DFT results

Ca$_{3}$Ga$_{3}$N$_{5}$ in P-1 was studied in DFT (LDA), where its unit cell volume (22 atoms) equals 289.3 Å³. Within PET-OMat-S (machine-learned potential), WCu$_{5}$ in Amm2 is found to have a conventional cell volume (12 atoms) of 152.4 Å³. Within MACE-MPA-0+D3(BJ) (machine-learned potential), Li$_{2}$Tl$_{2}$STe$_{2}$Se in C2 is found to have a volume of the conventional unit cell of 453.3 Å³ and a number of formula units Z of 2. CdMg$_{5}$S$_{5}$Se in P3m1 was studied in DFT-HSE06, where its unit-cell volume equals 284.3 Å³ and its number of formula units Z equals 1. W4CrCo6Si in R-3m was studied in DFT-PBEsol, where its unit cell volume (hexagonal axes, Z = 3) equals 424.8 Å³. CaMnRhAsP in Imm2 was studied in DFT-r2SCAN, where its cell volume equals 164.7 Å³, its number of atoms in the cell equals 10 and its volume per atom equals 16.47 Å³. Within vdW-DF-cx, In$_{3}$GaSe$_{6}$ in R3 is found to have a volume of the conventional unit cell (hexagonal axes) of 760.1 Å³ and a number of formula units Z of 3. Within DFT-r2SCAN, Y2BiWO8 in Cmmm is found to have a unit cell volume (Z = 2) of 336.0 Å³.